Computed values

| Formula | Symmetry | Case | Method | Remark | Result | lab value |
|---|---|---|---|---|---|---|
| IrZn₄ | I4/m | - | r2SCAN meta-GGA | - | volume-normalized absorption cross section of a small nanosphere in water (400–700 nm) 13 μm²/μm³; volume-normalized absorption cross section of a small nanosphere in water (700–1350 nm) 5.3 μm²/μm³ | - |
| Ca₂SmTaO₆ | Pc | - | r²SCAN shifted to the HSE06 gap | 4f levels left out | threshold energy for direct absorption of 1 per micrometer 6.13 eV; computed offset of the absorption onset above the band gap 0.07 eV; threshold energy for direct absorption of 10 per micrometer 6.24 eV; α_dir(589 nm) 0.00 per μm; ideal solar conversion efficiency of a 0.5 micron thick PV cell without phonon-assisted absorption 0.0 % | - |
| strontium indium sulfide | Fddd | Li-on-Sr substitution (Li_Sr), Wyck. 8b, frac. coords. 0.12 0.12 0.62 | r²SCAN+rVV10 with HSE06 band edges | further charges may be stable | 0–0 transition energy for electron capture starting from charge state 0 2.53 eV; E_rel (e⁻ capture at q = 0) 0.64 eV; mean phonon energy ħω for electron capture at q = 0 22 meV; lower limit on the Huang–Rhys factor for electron capture by a center of charge 0 29.3; configuration-coordinate crossing-point barrier for electron capture by the 0 charge state 1.39 eV; PL band maximum ħω_max for radiative capture of a CBM electron in charge state 0 1.89 eV | - |
| Ca₃SbBO₃ | P6₃/mmc | La-on-Ca substitution (La_Ca), 2b site (0, 0, 0.25), under growth conditions most favorable to the defect | r²SCAN with HSE06 band edges | further charges may be stable | defect formation energy ΔHD,q (q = +1, EF = EV) -0.93 eV | - |
| Sc₂SiO₂ | I4/mmm | - | optB86b-vdW | - | DOS within ~0.4 eV of EF 0.254 states/eV per atom | - |
| ZrRh4Zn2Si | P4/mmm | - | HSE06 hybrid DFT | - | computed Eg 0.00 eV | - |
| Rb₂TiTeSeS | C2/m | - | r²SCAN+rVV10 | - | hull distance 63 meV per atom; atomization energy per atom 3.84 eV per atom; volumetric mass density 3.60 g/cm^3; E_form (SOC) -1.366 eV per atom | - |
| CsKHgO₂ | I4mm | - | r²SCAN shifted to the HSE06 gap | - | RI (long-wavelength limit) 1.80; clamped-ion dielectric permittivity ε(∞) 3.25; refractive index at 589 nm 1.85; long-wavelength refractive-index anisotropy 0.319; Δn at 589 nm 0.368; Abbe's number 23 | - |
| tetragonal MnAl(001)/orthorhombic CuSbS₂(001) | - | - | r²SCAN+rVV10 | - | shortest interatomic distance across the interface 2.36 Å | - |
| YSc₂As₃ | P3̄m1 | - | r2SCAN meta-GGA | - | plasma energy 2.37 eV; root-mean-square Fermi velocity 6.91 ×10⁵ m/s; interconnect figure of merit ρλ 61.4 ×10⁻¹⁶ Ω m² | - |
| CaLu₂O₄ (001) surface | Pnma | terminated by O over O and Ca | r2SCAN meta-GGA | - | outward relaxation of surface O atoms relative to the slab center -0.16 Å | - |
| BaCuScTe₃ | Cmcm | - | r²SCAN+rVV10 | - | magnetic moment 0.00 μB per atom | - |
| Y₄Ni₃Sn | Pmm2 | - | r2SCAN meta-GGA | - | stiffness matrix element C11 82.4 GPa; stiffness matrix element C12 75.9 GPa; stiffness matrix element C13 54.2 GPa; stiffness matrix element C22 97.4 GPa; stiffness matrix element C23 72.9 GPa; stiffness matrix element C33 102 GPa | - |
| Sr2SiS4 | P21/m | holes | r²SCAN with spin–orbit coupling | - | Seebeck coefficient α for a doping density of 1e+18/cm³ at 600 K 690 μV K⁻¹; Seebeck coefficient α for a doping density of 1e+19/cm³ at 600 K 492 μV K⁻¹; Seebeck coefficient α for a doping density of 1e+20/cm³ at 600 K 296 μV K⁻¹; Seebeck coefficient α for a doping density of 1e+21/cm³ at 600 K 122 μV K⁻¹ | - |
| Ti₄RuBi₂ | I4/mcm | - | r2SCAN meta-GGA | - | average QTAIM atomic volume of Ti 12.6 Å³; average QTAIM atomic volume of Ru 22.6 Å³; average QTAIM atomic volume of Bi 35.6 Å³ | - |
| Ir₁₂Te₃₁Se | R3 | - | r2SCAN meta-GGA | - | a-axis lattice constant 18.44 Å; cell length c 11.12 Å | - |
| Sc₃Hf₂ZrRu₃Ir₃ | Imm2 | - | r²SCAN+SOC | - | DOS within ~0.4 eV of EF 0.282 states/eV per atom | - |
| Mn(N₂H₄)(SO₄) | Pccn | - | r2SCAN meta-GGA | - | hull distance 117 meV per atom; atomization energy per atom 4.00 eV per atom; volumetric mass density 2.67 g/cm^3 | - |
| CsNaTe | P4/nmm | Cs-on-Na antisite (Cs_Na), at the allowed chemical potentials that minimize its formation energy | r²SCAN+rVV10 with HSE06 band edges | - | defect formation energy ΔHD,q (q = +1, EF = EV) 0.66 eV; defect formation energy ΔHD,q (q = 0, EF = EV) 0.84 eV | - |
| Ba2La2Ag2SeS5 | Cm | - | DD-RSH-CAM | - | computed Eg 2.54 eV | - |
| Ca₃Mn₂O₈ | R3̄m | - | r²SCAN+U | - | computed Eg 2.13 eV | - |
| Sc₂CoNiZn₂ | Pmma | 1/1 SL | r2SCAN meta-GGA | - | mean separation ⟨d⟩ between nickel and its 12 closest neighbors 2.726 Å | - |
| InSnTe | R-3m | at 300 K | r²SCAN+rVV10 | - | lattice thermal conductivity along the a axis 6.0 W m-1 K-1; κph ∥ b 6.0 W m-1 K-1; phonon thermal conductivity parallel to c 1.3 W m-1 K-1 | - |
| K₂Ga₂Sb₂O₇ | P3̄m1 | - | r2SCAN meta-GGA | - | electron effective mass m* 0.81 m_0 | - |
| V₃CP | Cmcm | - | r2SCAN meta-GGA | - | stiffness matrix element C11 384 GPa; stiffness matrix element C12 158 GPa; stiffness matrix element C13 179 GPa; stiffness matrix element C22 302 GPa; stiffness matrix element C23 184 GPa; stiffness matrix element C33 450 GPa | - |
| TiIr₄Al₃ | I4/mmm | - | r2SCAN meta-GGA | - | Ti 3d PDOS per atom integrated over occupied states 2.8; mean energy of the filled titanium 3d states measured from the Fermi level -3.47 eV; Ir 5d PDOS per atom integrated over occupied states 8.1; mean energy of the filled iridium 5d states measured from the Fermi level -3.69 eV; Al 3p PDOS per atom integrated over occupied states 2.2; mean energy of the filled aluminum 3p states measured from the Fermi level -5.03 eV | - |
| Na₂CuNiF₇ | Imma | - | r²SCAN+U | - | hull distance 0.0 meV per atom; volumetric mass density 3.78 g/cm^3 | - |
| Sc₂Mg₃ | R3̄m | - | r2SCAN meta-GGA | - | real relative permittivity (n² − k²) at 633 nm -15; dielectric loss factor ε″ at 633 nm wavelength 17 | - |
| BGO (bismuth germanate) | - | - | LAK | - | G (polycrystalline average) 42.8 GPa; aggregate Young's modulus 104 GPa; orientation-averaged Poisson's ratio 0.213; single-crystal elastic constant C11 122 GPa; single-crystal elastic constant C12 29.5 GPa; single-crystal elastic constant C13 29.5 GPa | C11 115.8 GPa (single crystal, 298 K), C12 27 GPa (single crystal, 298 K) |
| VNiPd4 | C2/m | - | r2SCAN meta-GGA | - | absolute value of eQV_zz/h at the nickel nucleus 9.20 MHz; highest NQR transition frequency for Ni 4.60 MHz | - |
| RuRh₂Pt₉ | P4/mmm | - | r2SCAN meta-GGA | - | average volume per atom 14.9 Å3/atom | - |
| TeSe₂ | R3̄m | - | r²SCAN+rVV10 | - | layer exfoliation energy 20.3 meV/Å^2; exfoliation energy E_exf (dispersion term omitted) 5.21 meV/Å^2 | - |